Calculated properties

crystal & symmetry & functional & remark & total spin moment [μB per formula unit] \\
\hline
BaCu6O8 & Fm-3m, no. 225 & r2SCAN & the magnetic order is undecided & 0.07 \\